Task: estimate the r2SCAN+rVV10 with HSE06 band edges result for Y vacancy in Y3Au3Bi4 (I-43d) (remark: further charges may be stable).
Answer: ZPL of the conduction-band-to-defect transition (initial charge state -1) 0.39 eV, relaxation energy E<sub>rel</sub> (electron capture, initial charge -1) 0.55 eV, mean phonon energy ħω for electron capture at q = -1 4 meV, lower limit of the Huang-Rhys parameter for electron capture at q = -1 139.3 and classical barrier for electron capture by multiphonon emission at a center of charge -1 0.01 eV

Task: estimate the r2SCAN with HSE06 band edges result for the point defect Si<sub>Sb</sub> in CsSbP<sub>2</sub>O<sub>8</sub> (P-3) (remark: further charges may be stable).
Answer: ZPL of the conduction-band-to-defect transition (initial charge state 0) 2.98 eV, relaxation energy E<sub>rel</sub> (electron capture, initial charge 0) 1.29 eV, mean phonon energy ħω for electron capture at q = 0 86 meV, classical barrier for electron capture by multiphonon emission at a center of charge 0 0.55 eV, luminescence peak if a centre of charge 0 captures an electron radiatively 1.69 eV and full width at half maximum of the emission band at room temperature for electron capture at charge 0 0.81 eV

Task: estimate the r2SCAN with HSE06 band edges result for F vacancy in Ba2WO3F4 (Cc) (site 4a at 0.32 0.46 0.06) (remark: further charges may be stable).
Answer: ZPL (h⁺ capture at q = 0) 4.23 eV, relaxation energy for hole capture in charge state 0 1.03 eV, average phonon energy for hole capture in charge state 0 80 meV, classical barrier for nonradiative hole capture in charge state 0 2.47 eV, emission peak energy for radiative hole capture in charge state 0 3.20 eV and emission FWHM at room temperature for hole capture in charge state 0 0.71 eV

Q: What does r2SCAN+rVV10 with HSE06 band edges give for the point defect Al<sub>Zn</sub> in ZnTe (P6<sub>3</sub>mc) (2b site (1/3, 2/3, 0.75))?
A: The ZPL (h⁺ capture at q = -1) is 1.86 eV, the relaxation energy for hole capture in charge state -1 is 0.60 eV, the emission peak energy for radiative hole capture in charge state -1 is 1.25 eV and the emission FWHM at room temperature for hole capture in charge state -1 is 0.42 eV.

Task: estimate the r2SCAN+rVV10 with HSE06 band edges result for the point defect F<sub>i</sub> in PtOF<sub>2</sub> (Pca2<sub>1</sub>).
Answer: ZPL (h⁺ capture at q = -1) 2.07 eV, relaxation energy for hole capture in charge state -1 0.66 eV, emission peak energy for radiative hole capture in charge state -1 1.41 eV and emission FWHM at room temperature for hole capture in charge state -1 0.44 eV

Q: What does r2SCAN with HSE06 band edges give for the point defect F<sub>O</sub> in PtMgSr<sub>3</sub>O<sub>6</sub> (R-3c)?
A: The ZPL of the conduction-band-to-defect transition (initial charge state +1) is 2.29 eV and the classical barrier for electron capture by multiphonon emission at a center of charge +1 is 0.13 eV.

Q: What does r2SCAN with HSE06 band edges give for Mg on Ta's site in corundum-type Mg4Ta2O9 (P-3c1) (remark: further charges may be stable)?
A: The ZPL of the conduction-band-to-defect transition (initial charge state -2) is 2.87 eV, the relaxation energy E<sub>rel</sub> (electron capture, initial charge -2) is 1.18 eV, the mean phonon energy ħω for electron capture at q = -2 is 63 meV, the lower limit of the Huang-Rhys parameter for electron capture at q = -2 is 18.8, the classical barrier for electron capture by multiphonon emission at a center of charge -2 is 0.61 eV and the luminescence peak if a centre of charge -2 captures an electron radiatively is 1.70 eV.

Q: What does r2SCAN with HSE06 band edges give for the point defect Si<sub>Ga</sub> in Ga<sub>2</sub>Cu<sub>2</sub>TeS<sub>3</sub> (C2) (remark: further charges may be stable)?
A: The ZPL (h⁺ capture at q = -1) is 1.54 eV, the relaxation energy for hole capture in charge state -1 is 0.43 eV, the average phonon energy for hole capture in charge state -1 is 23 meV, the lower bound on the electron–phonon coupling strength (Huang–Rhys S) for hole capture at defect charge -1 is 18.7, the classical barrier for nonradiative hole capture in charge state -1 is 0.73 eV and the emission peak energy for radiative hole capture in charge state -1 is 1.12 eV.